We ran r²SCAN on Cd2Mg4S2Te3Se (space group Cm) and found that its volume of the conventional unit cell (24 atoms) is 699.1 Å³.
When Sc2Co2RuIr (space group C2/m, monoclinic) is calculated with r²SCAN, the volume of the conventional unit cell is 182.1 Å³, the number of formula units Z is 2 and the volume per atom is 15.17 Å³.
When hcp Re (space group P63/mmc) is calculated with LDA, the volume of the conventional unit cell is 28.49 Å³ and the number of atoms in the cell is 2.
We ran GGA-PBEsol on KYFeCl6 (space group P312, trigonal) and found that its volume of the conventional unit cell is 256.4 Å³ and its number of atoms in the cell is 9.